Simulation summary

DFT-r2SCAN run on Ca2OsH6 in Fm-3m finished: bulk modulus divided by modulus of rigidity = 1.41, compressional wave velocity = 5.02 km s⁻¹, shear wave velocity = 3.03 km s⁻¹, Debye velocity = 3.35 km s⁻¹, TD = 457 K, minimum lattice thermal conductivity κ_min = 1.3 W/(m·K)
DFT-r2SCAN run on La8Nb7O22 in Ccc2, (110) surface, ending in O over O and NbO finished: vacuum work function = 2.37 eV
PET-OMat-S (machine-learned potential) run on HgIn2Se2Te2 in C2 finished: G_Hill = 12.61 GPa, Young's modulus (Voigt–Reuss–Hill average) = 31.97 GPa, Poisson's ratio (Hill) = 0.268, vL (polycrystal) = 2.604 km s⁻¹, shear sound speed (polycrystalline) = 1.465 km s⁻¹, Debye temperature from elastic wave velocities = 149.7 K
DFT-r2SCAN run on GeHfO4 in Cmmm finished: hole effective mass mh* harmonically averaged over directions = 1.722 m₀
DFT-r2SCAN run on SrCaZn2 in R3m finished: average net Bader charge per Sr atom = 1.13 e, average net Bader charge per Ca atom = 0.95 e, average net Bader charge per Zn atom = -1.04 e
Meep, on r2SCAN+rVV10 run on Pb3GeO5 in P2_1, gap: own, wavelength: 193, period: 100, width: 30, height: 150 finished: wire grid polarizer contrast ratio at 193 nm = 31.7 dB, wire-grid transmission for the passed polarisation at 193 nm = 28 %
DFT-r2SCAN run on ScAu4In in Cmmm finished: R(450 nm) = 57 %, R(550 nm) = 56 %, R(633 nm) = 52 %, R(650 nm) = 52 %
r2SCAN+rVV10 run on Ni2CuZn4 in I4/mmm finished: V/N = 13.0 A^3/atom
SevenNet-0 (machine-learned potential) run on KAgF2 in Pmma finished: G_Hill = 11.32 GPa, Young's modulus (Voigt–Reuss–Hill average) = 30.98 GPa, Poisson's ratio (Hill) = 0.368, vL (polycrystal) = 3.532 km s⁻¹, shear sound speed (polycrystalline) = 1.613 km s⁻¹, Debye temperature from elastic wave velocities = 207.9 K
DFT-HSE06 run on famatinite-type Cu3AsSe4, [001] axis strained uniaxially by +0.8% finished: energy relative to the unstrained structure = 0.202 meV atom⁻¹, uniaxial normal stress (compression negative) = 0.375 GPa
AMSET without the carriers' screening of phonons (r2SCAN's bands fitted to HSE06's, with spin-orbit coupling) run on Cu4GeO4 in I-4m2, temperature: 300, bands: hse06, carriers: holes, doping: 19 finished: AMSET-predicted Seebeck coefficient α at nh = 10¹⁹ cm⁻³ and T = 300 K = 351 μV K⁻¹, peak thermoelectric power factor (PF) for holes calculated with AMSET at 300 K = 2.6 μW/(cm K²), AMSET best-axis power factor S²σ at optimal hole doping at 300 K = 3.2 μW/(cm K²), best-to-worst-axis S²σ ratio at 300 K from AMSET, at the hole concentration that maximises the best-axis S²σ = 2.2, maximum p-type thermoelectric figure of merit at 300 K (assumed κL) = 0.07
DFT-r2SCAN run on Zn2VIO7 in Pc (remark: signs depend on the cell's orientation) finished: Pockels tensor component r51 (electronic part) = -0.18 pm/V, Pockels tensor component r42 (electronic part) = -0.83 pm/V, Pockels tensor component r23 (electronic part) = -0.75 pm/V, Pockels tensor component r33 (electronic part) = -0.07 pm/V, Pockels tensor component r31 (electronic part) = -0.33 pm/V, Pockels tensor component r21 (electronic part) = 0.29 pm/V
DFT-r2SCAN run on LaHfPd6 in P4/mmm finished: average Bader volume of La = 17.9 Å^3, average Bader volume of Hf = 12.6 Å^3, average Bader volume of Pd = 17.7 Å^3
r2SCAN+rVV10 run on Rb2SnTe2Se in P-1 finished: calculated minimum direct band gap = 1.79 eV, calculated fundamental gap including spin–orbit effects = 1.66 eV
DFT-r2SCAN run on Na4OIBr in I4mm finished: electron effective mass m* = 0.33 m₀
r2SCAN+rVV10 run on C16H18N4Na2O12V2 in P-1 finished: Na-site Vzz = 1.30 ×10²¹ V/m², (Vxx − Vyy)/Vzz at the Na site = 0.57, magnitude of CQ(Na) = 3.27 MHz, highest ν_NQR(Na) = 1.72 MHz, V-site Vzz = 4.30 ×10²¹ V/m², (Vxx − Vyy)/Vzz at the V site = 0.94
DFT-r2SCAN run on Y2PtSi2 in C2/m finished: average Bader volume of Y = 15.7 Å^3, average Bader volume of Pt = 25.5 Å^3, average Bader volume of Si = 21.5 Å^3
r2SCAN+U+rVV10 shifted to the HSE06 gap run on Tl2CoCl2F2 in C2/m finished: RI (long-wavelength limit) = 1.95, electronic contribution to the dielectric constant = 3.79, index of refraction n for 589 nm light = 2.00, static electronic birefringence = 0.040, birefringence at a wavelength of 589 nm = 0.047, Abbe's number = 27
DFT-r2SCAN run on La2MoO4(SeO3)2 in P-1 finished: Mo-site Vzz = 5.59 ×10²¹ V/m², (Vxx − Vyy)/Vzz at the Mo site = 0.70, magnitude of CQ(Mo) = 2.97 MHz, highest ν_NQR(Mo) = 0.827 MHz
DFT-r2SCAN run on YRh2B2 in I4/mmm finished: interband ε2 at 0.5 eV = 14, interband ε2 at 0.75 eV = 17, interband ε2 at 1 eV = 19, interband ε2 at 1.25 eV = 19, interband ε2 at 1.5 eV = 13, interband ε2 at 2 eV = 15
DFT-r2SCAN run on delta-yttrium sulfide in P2_1/m finished: calculated bandgap = 1.87 eV; vs experiment: band gap 2.58 eV (monoclinic)
HSEsol run on sodium hydride in Fm-3m finished: calculated minimum direct band gap = 5.72 eV
r2SCAN+rVV10 run on PtS2 (0001) with an InP (100) overlayer finished: work of separation = 0.347 J m⁻², shortest interfacial contact distance = 2.78 Å, interfacial dipole = -0.0707 eV
r2SCAN+rVV10 run on C8H8HoNO9 in P-1 finished: second-order elastic constant C45 = -5.4 GPa, second-order elastic constant C46 = 0.2 GPa, second-order elastic constant C56 = -1.8 GPa